Calculated properties

| crystal | space group | theory | result |
|---|---|---|---|
| orthorhombic CrMnRbS2 | Cccm | r2SCAN | cell volume (Z = 8) 889.2 Å³ |
| Mg | Fm-3m | PBE | cell volume (4 atoms) 91.90 Å³ |
| tetragonal Ga3Ag2Ta | P4mm | r2SCAN | cell volume (Z = 1) 102.1 Å³; volume per atom 17.02 Å³ |
| monoclinic strontium cobalt tungstate | - | r²SCAN+U | cell volume (Z = 2) 250.0 Å³; volume per atom 12.50 Å³ |
| tetragonal Ir12Ru3Ni | P4/mmm | r2SCAN | cell volume 222.2 Å³; number of atoms in the cell 16 |
| hexagonal Sc2AsS | P63/mmc | r2SCAN | cell volume (8 atoms) 154.2 Å³; volume per atom 19.28 Å³ |
| orthorhombic MgGeO2 | Cmc21 | PBEsol | cell volume (Z = 4) 189.3 Å³ |
| monoclinic AlAgSeTe | Cc | PBE | cell volume (16 atoms) 451.8 Å³; volume per atom 28.24 Å³ |